Simulation summary

## MgAg₂SbS₄ (space group I4̄)
r2SCAN+rVV10 results
formation energy: -0.4 eV per atom

## Hg₆SeTe₅ (space group Pmm2)
r2SCAN meta-GGA results
formation energy: -0.2 eV per atom

## Cd₂GeAs₄ (space group Pnma)
r2SCAN meta-GGA results
formation energy: -0.1 eV per atom

## AgB₂S₄O₁₆ (space group P1̄)
r2SCAN meta-GGA results
formation energy: -1.5 eV per atom

## Sc4P3Se (space group Pm-3m)
DFT (PBEsol) results
formation energy: -1.6 eV per atom

## MgBi₂S₄ (space group R3̄m)
r2SCAN+rVV10 results
formation energy: -0.8 eV per atom

## Sc₆Si (space group Pbcm)
r2SCAN meta-GGA results
formation energy: -0.2 eV per atom

## NaCmBr₄ (space group P1̄)
r2SCAN+rVV10 results
formation energy: -1.9 eV per atom

## MnTiSb (space group P4/nmm)
WC results
remark: doubtful: it includes the strain energy of another functional's geometry
formation energy: -0.3 eV per atom

## LiCoB4 (space group Cmmm)
r2SCAN meta-GGA results
formation energy: -0.1 eV per atom

## CoSn3(PO4)4 (space group Pm)
r2SCAN+U results
formation energy: -2.1 eV per atom

## Ir3Ge (space group I4/mcm)
DFT-LDA results
remark: doubtful: it includes the strain energy of another functional's geometry
formation energy: -0.1 eV per atom